Computed values

LiScVCl6 [P-31c] was studied in r2SCAN+U, where its m_e* (DOS) equals 11 mₑ, its CB effective density of states at 300 K equals 9e+20 cm^-3, its separation between the lowest conduction band and the next one of the same spin equals 0.00 eV, its E_CBM(opposite spin) − E_CBM equals 0.07 eV, its hole effective mass m_h* equals 16 mₑ and its density of states effective mass of holes equals 17 mₑ.
Cs₂TlHCl₆ [I4mm, No. 107] was studied in r2SCAN+rVV10, where its m_e* (DOS) equals 0.61 mₑ, its CB effective density of states at 300 K equals 1.2e+19 cm^-3, its energy difference between the first and second conduction bands equals 3.71 eV, its hole effective mass m_h* equals 2.9 mₑ, its density of states effective mass of holes equals 9.5 mₑ and its effective density of states in the valence band at 300 K equals 7.3e+20 cm^-3.
Within r2SCAN+rVV10, C₁₈H₁₇NO₄ [P2₁, No. 4] is found to have a m_e* (DOS) of 11 mₑ, a CB effective density of states at 300 K of 9.5e+20 cm^-3, an energy difference between the first and second conduction bands of 0.00 eV, a hole effective mass m_h* of 7.8 mₑ, a density of states effective mass of holes of 6.9 mₑ and an effective density of states in the valence band at 300 K of 4.6e+20 cm^-3.
BaCd(SO₄)₂ [C2/m, No. 12] was studied in r²SCAN, where its m_e* (DOS) equals 0.59 mₑ, its CB effective density of states at 300 K equals 1.1e+19 cm^-3, its energy difference between the first and second conduction bands equals 1.53 eV, its hole effective mass m_h* equals 4.4 mₑ, its density of states effective mass of holes equals 5.4 mₑ and its effective density of states in the valence band at 300 K equals 3.2e+20 cm^-3.